Pd8CoFeMn in Cm by MACE-MPA-0 (machine-learned potential) => conventional cell volume (22 atoms) 324.6 Å³
GaMg8 in I4/mmm by DFT-r2SCAN => conventional cell volume 387.9 Å³, number of atoms in the cell 18, volume per atom 21.55 Å³
PdPbLi4O6 in C2 by DFT-r2SCAN => conventional cell volume (24 atoms) 241.0 Å³
Lu2S2Te in P-3m1 by DFT-PBEsol => conventional cell volume 121.8 Å³, number of atoms in the cell 5